Simulation summary

r²SCAN+rVV10 shifted to the HSE06 gap run on C15H9NO2 [P-1, triclinic] finished: refractive index in the long-wavelength limit = 2.04, high-frequency dielectric constant = 4.17, refractive index n (λ = 589 nm) = 1.96, birefringence in the long-wavelength limit = 0.743, Δn(589 nm) = 0.504, direct absorption edge (α = 1 μm⁻¹) = 1.63 eV
DFT (r2SCAN) run on La2NiZn [Fm-3m, cubic], at the lattice parameters of Y2NiZn finished: calculated band gap Eg = 0.0 eV
r²SCAN+rVV10 with HSE06 band edges run on zinc-blende InAs [F-43m], Nb on In's site finished: number of unpaired electrons in the +2 charge state = 0.00, number of unpaired electrons in the +1 charge state = 1, number of unpaired electrons in the 0 charge state = 2
DFT (r2SCAN) run on Y4IrCu3 [Pmm2, orthorhombic] finished: ρλ along the worst axis = 49.2 ×10⁻¹⁶ Ω m²
DFT (r2SCAN) run on Y3AlN2 [P63/mmc] finished: ΔHf = -1.4 eV/atom
r²SCAN+rVV10 run on C12H14N2O2 [P-1, triclinic] finished: calculated minimum direct band gap = 2.21 eV
DFT (r2SCAN) run on SrZn2Al5 [Immm, orthorhombic] (remark: metallic, and in good metals electrons carry most of the heat) finished: bulk modulus divided by modulus of rigidity = 1.69, longitudinal wave velocity = 5.54 km s⁻¹, shear-wave speed cs = 3.19 km s⁻¹, average sound velocity = 3.54 km s⁻¹, Debye temperature (ΘD) = 394 K, minimum lattice thermal conductivity = 0.93 W/mK
DFT (r2SCAN) run on MnAlGe [Pnma, orthorhombic], at T = 600 K finished: wavenumber below which vibrational modes carry 50% of the heat current = 74 cm^-1, wavenumber below which vibrational modes carry 90% of the heat current = 158 cm^-1